Calculations on hole carriers in triclinic F₆GeSn₂ in P1̄, No. 2 with r²SCAN+SOC yield a Seebeck coefficient at 600 K (doping 1e+18 per cm³) of 712 μV/K, a Seebeck coefficient at 600 K (doping 1e+19 per cm³) of 513 μV/K, a Seebeck coefficient at 600 K (doping 1e+20 per cm³) of 315 μV/K and a Seebeck coefficient at 600 K (doping 1e+21 per cm³) of 122 μV/K. Calculations on hole carriers in triclinic Ba₂BiO₄ in P1, No. 1 with r²SCAN+SOC (remark: The undoped crystal's own electrons and holes change the coefficient by 10 μV/K or more up to 10¹⁹ per cm³ at 300 K, up to 10²⁰ at 600 K and up to 10²⁰ at 900 K, and the second set's often at heavier doping and lower temperature too. Those values, of which some even have their sign reversed, hang on the gap, and on giving electrons and holes the same relaxation time. r2SCAN usually makes a gap too narrow. HSE06 gives these bands a gap of 0.59 eV) yield a Seebeck coefficient at 600 K (doping 1e+18 per cm³) of -103 μV/K, a Seebeck coefficient at 600 K (doping 1e+19 per cm³) of -18 μV/K, a Seebeck coefficient at 600 K (doping 1e+20 per cm³) of 187 μV/K and a Seebeck coefficient at 600 K (doping 1e+21 per cm³) of 42 μV/K. Calculations on hole carriers in beta-YDS in C2/m, No. 12 with HSE06+SOC yield a Seebeck coefficient at 600 K (doping 1e+18 per cm³) of 787 μV/K, a Seebeck coefficient at 600 K (doping 1e+19 per cm³) of 589 μV/K, a Seebeck coefficient at 600 K (doping 1e+20 per cm³) of 392 μV/K and a Seebeck coefficient at 600 K (doping 1e+21 per cm³) of 203 μV/K. With HSE06+SOC, we obtain for hole carriers in tetragonal As₄Mg₂SiSn in I4̄, No. 82 a Seebeck coefficient at 600 K (doping 1e+18 per cm³) of 623 μV/K, a Seebeck coefficient at 600 K (doping 1e+19 per cm³) of 427 μV/K, a Seebeck coefficient at 600 K (doping 1e+20 per cm³) of 243 μV/K and a Seebeck coefficient at 600 K (doping 1e+21 per cm³) of 102 μV/K. With r²SCAN+SOC, we obtain for electron carriers in orthorhombic Bi₂CaO₅ in Cmcm, No. 63 (remark: The undoped crystal's own electrons and holes change the coefficient by 10 μV/K or more up to 10²¹ per cm³ at 300 K, up to 10²¹ at 600 K and up to 10²¹ at 900 K, and the second set's often at heavier doping and lower temperature too. Those values hang on the overlap, and on giving electrons and holes the same relaxation time. r2SCAN can close a real gap. HSE06 gives these bands no gap) a Seebeck coefficient at 600 K (doping 1e+18 per cm³) of -5 μV/K, a Seebeck coefficient at 600 K (doping 1e+19 per cm³) of -5 μV/K, a Seebeck coefficient at 600 K (doping 1e+20 per cm³) of -4 μV/K and a Seebeck coefficient at 600 K (doping 1e+21 per cm³) of -2 μV/K. With HSE06+SOC, we obtain for hole carriers in orthorhombic strontium orthoplumbate (Sr₂PbO₄) in Pbam, No. 55 a Seebeck coefficient at 600 K (doping 1e+18 per cm³) of 765 μV/K, a Seebeck coefficient at 600 K (doping 1e+19 per cm³) of 567 μV/K, a Seebeck coefficient at 600 K (doping 1e+20 per cm³) of 370 μV/K and a Seebeck coefficient at 600 K (doping 1e+21 per cm³) of 182 μV/K. Calculations on electrons in CuAlCl4 in P-42c with HSE06+SOC yield a Seebeck coefficient at 600 K (doping 1e+18 per cm³) of -470 μV/K, a Seebeck coefficient at 600 K (doping 1e+19 per cm³) of -275 μV/K and a Seebeck coefficient at 600 K (doping 1e+20 per cm³) of -108 μV/K. Calculations on hole carriers in orthorhombic O₅SiZn₂ in Imm2, No. 44 with r²SCAN+SOC (remark: The holes are so heavy that they may hop rather than move in bands, which the calculation assumes) yield a Seebeck coefficient at 600 K (doping 1e+18 per cm³) of 792 μV/K, a Seebeck coefficient at 600 K (doping 1e+19 per cm³) of 594 μV/K, a Seebeck coefficient at 600 K (doping 1e+20 per cm³) of 395 μV/K and a Seebeck coefficient at 600 K (doping 1e+21 per cm³) of 189 μV/K. Calculations on hole carriers in monoclinic ordered SiSe₁.₅S₀.₅ in Cm, No. 8 with r²SCAN+SOC yield a Seebeck coefficient at 600 K (doping 1e+18 per cm³) of 705 μV/K, a Seebeck coefficient at 600 K (doping 1e+19 per cm³) of 507 μV/K, a Seebeck coefficient at 600 K (doping 1e+20 per cm³) of 310 μV/K and a Seebeck coefficient at 600 K (doping 1e+21 per cm³) of 124 μV/K. Calculations on holes in orthorhombic BaSi2 in Pnma with HSE06+SOC yield a Seebeck coefficient at 600 K (doping 1e+18 per cm³) of 594 μV/K, a Seebeck coefficient at 600 K (doping 1e+19 per cm³) of 397 μV/K, a Seebeck coefficient at 600 K (doping 1e+20 per cm³) of 213 μV/K and a Seebeck coefficient at 600 K (doping 1e+21 per cm³) of 79 μV/K. Calculations on electron carriers in triclinic Cs₂PSe₅ in P1̄, No. 2 with r²SCAN+SOC yield a Seebeck coefficient at 600 K (doping 1e+18 per cm³) of -646 μV/K, a Seebeck coefficient at 600 K (doping 1e+19 per cm³) of -448 μV/K, a Seebeck coefficient at 600 K (doping 1e+20 per cm³) of -252 μV/K and a Seebeck coefficient at 600 K (doping 1e+21 per cm³) of -62 μV/K. Calculations on holes in LiMg2Ga in Fm-3m with HSE06+SOC yield a Seebeck coefficient at 600 K (doping 1e+18 per cm³) of -5 μV/K, a Seebeck coefficient at 600 K (doping 1e+19 per cm³) of -5 μV/K, a Seebeck coefficient at 600 K (doping 1e+20 per cm³) of -4 μV/K and a Seebeck coefficient at 600 K (doping 1e+21 per cm³) of 5 μV/K. Calculations on hole carriers in cubic antiperovskite lithium oxide bromide with HSE06+SOC yield a Seebeck coefficient at 600 K (doping 1e+18 per cm³) of 792 μV/K, a Seebeck coefficient at 600 K (doping 1e+19 per cm³) of 593 μV/K, a Seebeck coefficient at 600 K (doping 1e+20 per cm³) of 397 μV/K and a Seebeck coefficient at 600 K (doping 1e+21 per cm³) of 214 μV/K. Calculations on electron carriers in stage-1 rubidium graphite with r²SCAN+SOC (remark: The undoped crystal's own electrons and holes change the coefficient by 10 μV/K or more up to 10²⁰ per cm³ at 300 K, up to 10²⁰ at 600 K and up to 10²¹ at 900 K, and the second set's often at heavier doping and lower temperature too. Those values hang on the overlap, and on giving electrons and holes the same relaxation time. r2SCAN can close a real gap. HSE06 gives these bands no gap) yield a Seebeck coefficient at 600 K (doping 1e+18 per cm³) of -14 μV/K, a Seebeck coefficient at 600 K (doping 1e+19 per cm³) of -14 μV/K, a Seebeck coefficient at 600 K (doping 1e+20 per cm³) of -13 μV/K and a Seebeck coefficient at 600 K (doping 1e+21 per cm³) of -12 μV/K. Calculations on electron carriers in rhombohedral AlPSeZn in R3m, No. 160 with r²SCAN+SOC yield a Seebeck coefficient at 600 K (doping 1e+18 per cm³) of -569 μV/K, a Seebeck coefficient at 600 K (doping 1e+19 per cm³) of -372 μV/K, a Seebeck coefficient at 600 K (doping 1e+20 per cm³) of -188 μV/K and a Seebeck coefficient at 600 K (doping 1e+21 per cm³) of -71 μV/K. With r²SCAN+SOC, we obtain for holes in ZnInAlSe4 in I-4 a Seebeck coefficient at 600 K (doping 1e+18 per cm³) of 671 μV/K, a Seebeck coefficient at 600 K (doping 1e+19 per cm³) of 475 μV/K, a Seebeck coefficient at 600 K (doping 1e+20 per cm³) of 294 μV/K and a Seebeck coefficient at 600 K (doping 1e+21 per cm³) of 145 μV/K. With r²SCAN+SOC, we obtain for holes in Cs2(N3)Br in P4/mbm a Seebeck coefficient at 600 K (doping 1e+18 per cm³) of 731 μV/K, a Seebeck coefficient at 600 K (doping 1e+19 per cm³) of 533 μV/K, a Seebeck coefficient at 600 K (doping 1e+20 per cm³) of 335 μV/K and a Seebeck coefficient at 600 K (doping 1e+21 per cm³) of 142 μV/K. Calculations on electron carriers in monoclinic BaCu₂F₈ in C2, No. 5 with r²SCAN+SOC (remark: The undoped crystal's own electrons and holes change the coefficient by 10 μV/K or more up to 10¹⁹ per cm³ at 900 K, and the second set's often at heavier doping and lower temperature too. Those values hang on the gap, and on giving electrons and holes the same relaxation time. r2SCAN usually makes a gap too narrow. HSE06 gives these bands a gap of 3.42 eV; The electrons are so heavy that they may hop rather than move in bands, which the calculation assumes) yield a Seebeck coefficient at 600 K (doping 1e+18 per cm³) of -835 μV/K, a Seebeck coefficient at 600 K (doping 1e+19 per cm³) of -637 μV/K, a Seebeck coefficient at 600 K (doping 1e+20 per cm³) of -438 μV/K and a Seebeck coefficient at 600 K (doping 1e+21 per cm³) of -238 μV/K. With HSE06+SOC, we obtain for electrons in Li2PtH6 in Fm-3m a Seebeck coefficient at 600 K (doping 1e+18 per cm³) of -561 μV/K, a Seebeck coefficient at 600 K (doping 1e+19 per cm³) of -364 μV/K, a Seebeck coefficient at 600 K (doping 1e+20 per cm³) of -178 μV/K and a Seebeck coefficient at 600 K (doping 1e+21 per cm³) of -51 μV/K. With HSE06+SOC, we obtain for electrons in La2Si3O9 in P63/m a Seebeck coefficient at 600 K (doping 1e+18 per cm³) of -637 μV/K, a Seebeck coefficient at 600 K (doping 1e+19 per cm³) of -439 μV/K, a Seebeck coefficient at 600 K (doping 1e+20 per cm³) of -250 μV/K and a Seebeck coefficient at 600 K (doping 1e+21 per cm³) of -96 μV/K. Calculations on electron carriers in monoclinic AgAs₂ in P2₁/c, No. 14 with r²SCAN+SOC (remark: The undoped crystal's own electrons and holes change the coefficient by 10 μV/K or more up to 10¹⁸ per cm³ at 600 K and up to 10¹⁹ at 900 K, and the second set's often at heavier doping and lower temperature too. Those values hang on the gap, and on giving electrons and holes the same relaxation time. r2SCAN usually makes a gap too narrow. HSE06 gives these bands a gap of 0.95 eV) yield a Seebeck coefficient at 600 K (doping 1e+18 per cm³) of -550 μV/K, a Seebeck coefficient at 600 K (doping 1e+19 per cm³) of -399 μV/K, a Seebeck coefficient at 600 K (doping 1e+20 per cm³) of -222 μV/K and a Seebeck coefficient at 600 K (doping 1e+21 per cm³) of -84 μV/K. With r²SCAN+SOC, we obtain for electron carriers in trigonal As₂BaO₆ in P3̄1m, No. 162 a Seebeck coefficient at 600 K (doping 1e+18 per cm³) of -492 μV/K, a Seebeck coefficient at 600 K (doping 1e+19 per cm³) of -296 μV/K and a Seebeck coefficient at 600 K (doping 1e+20 per cm³) of -124 μV/K. With HSE06+SOC, we obtain for electron carriers in monoclinic ordered Sr₁.₂₅Ca₀.₇₅Si in Pm, No. 6 a Seebeck coefficient at 600 K (doping 1e+18 per cm³) of -449 μV/K, a Seebeck coefficient at 600 K (doping 1e+19 per cm³) of -257 μV/K, a Seebeck coefficient at 600 K (doping 1e+20 per cm³) of -109 μV/K and a Seebeck coefficient at 600 K (doping 1e+21 per cm³) of -66 μV/K. With HSE06+SOC, we obtain for electron carriers in tetragonal InRbTe₂ in I4/mcm, No. 140 a Seebeck coefficient at 600 K (doping 1e+18 per cm³) of -475 μV/K, a Seebeck coefficient at 600 K (doping 1e+19 per cm³) of -286 μV/K, a Seebeck coefficient at 600 K (doping 1e+20 per cm³) of -149 μV/K and a Seebeck coefficient at 600 K (doping 1e+21 per cm³) of -67 μV/K. Calculations on hole carriers in orthorhombic strontium tin oxide in Pnma, No. 62 with HSE06+SOC yield a Seebeck coefficient at 600 K (doping 1e+18 per cm³) of 771 μV/K, a Seebeck coefficient at 600 K (doping 1e+19 per cm³) of 572 μV/K, a Seebeck coefficient at 600 K (doping 1e+20 per cm³) of 375 μV/K and a Seebeck coefficient at 600 K (doping 1e+21 per cm³) of 187 μV/K. With r²SCAN+SOC, we obtain for electron carriers in triclinic P₂S₇ in P1̄, No. 2 a Seebeck coefficient at 600 K (doping 1e+18 per cm³) of -664 μV/K, a Seebeck coefficient at 600 K (doping 1e+19 per cm³) of -466 μV/K, a Seebeck coefficient at 600 K (doping 1e+20 per cm³) of -272 μV/K and a Seebeck coefficient at 600 K (doping 1e+21 per cm³) of -112 μV/K. Calculations on electron carriers in tetragonal AlKTe₂ in I4/mcm, No. 140 with HSE06+SOC yield a Seebeck coefficient at 600 K (doping 1e+18 per cm³) of -451 μV/K, a Seebeck coefficient at 600 K (doping 1e+19 per cm³) of -259 μV/K and a Seebeck coefficient at 600 K (doping 1e+20 per cm³) of -115 μV/K. With HSE06+SOC, we obtain for hole carriers in orthorhombic PRhZr in Pnma, No. 62 a Seebeck coefficient at 600 K (doping 1e+18 per cm³) of 0 μV/K, a Seebeck coefficient at 600 K (doping 1e+19 per cm³) of 3 μV/K, a Seebeck coefficient at 600 K (doping 1e+20 per cm³) of 32 μV/K and a Seebeck coefficient at 600 K (doping 1e+21 per cm³) of 81 μV/K. With HSE06+SOC, we obtain for hole carriers in orthorhombic H₃ILiN in Cmc2₁, No. 36 a Seebeck coefficient at 600 K (doping 1e+18 per cm³) of 706 μV/K, a Seebeck coefficient at 600 K (doping 1e+19 per cm³) of 508 μV/K, a Seebeck coefficient at 600 K (doping 1e+20 per cm³) of 313 μV/K and a Seebeck coefficient at 600 K (doping 1e+21 per cm³) of 140 μV/K. With HSE06+SOC, we obtain for hole carriers in triclinic CaGe₂O₅ a Seebeck coefficient at 600 K (doping 1e+18 per cm³) of 780 μV/K, a Seebeck coefficient at 600 K (doping 1e+19 per cm³) of 582 μV/K, a Seebeck coefficient at 600 K (doping 1e+20 per cm³) of 383 μV/K and a Seebeck coefficient at 600 K (doping 1e+21 per cm³) of 187 μV/K. Calculations on electron carriers in rhombohedral As₂S₄Sn₃Te₂ in R3̄m, No. 166 with r²SCAN+SOC (remark: The undoped crystal's own electrons and holes change the coefficient by 10 μV/K or more up to 10¹⁸ per cm³ at 300 K, up to 10¹⁹ at 600 K and up to 10²⁰ at 900 K, and the second set's often at heavier doping and lower temperature too. Those values, of which some even have their sign reversed, hang on the gap, and on giving electrons and holes the same relaxation time. r2SCAN usually makes a gap too narrow. HSE06 gives these bands a gap of 0.18 eV) yield a Seebeck coefficient at 600 K (doping 1e+18 per cm³) of 88 μV/K, a Seebeck coefficient at 600 K (doping 1e+20 per cm³) of -137 μV/K and a Seebeck coefficient at 600 K (doping 1e+21 per cm³) of -74 μV/K. Calculations on electrons in RhPS4 in P-1 with r²SCAN+SOC (remark: The undoped crystal's own electrons and holes change the coefficient by 10 μV/K or more up to 10¹⁸ per cm³ at 900 K, and the second set's often at heavier doping and lower temperature too. Those values hang on the gap, and on giving electrons and holes the same relaxation time. r2SCAN usually makes a gap too narrow. HSE06 gives these bands a gap of 2.11 eV) yield a Seebeck coefficient at 600 K (doping 1e+18 per cm³) of -712 μV/K, a Seebeck coefficient at 600 K (doping 1e+19 per cm³) of -514 μV/K, a Seebeck coefficient at 600 K (doping 1e+20 per cm³) of -318 μV/K and a Seebeck coefficient at 600 K (doping 1e+21 per cm³) of -138 μV/K.